DFT results

formula  symmetry  method  calculated least direct gap [eV]
BaC2O4·H2O  C2/m  HSE06  5.03